Q: What does r2SCAN+rVV10 give for PtRhSe4 in C2/m?
A: The permittivity at 633 nm (ε1) is 7.0 and the permittivity at 633 nm (ε2) is 19.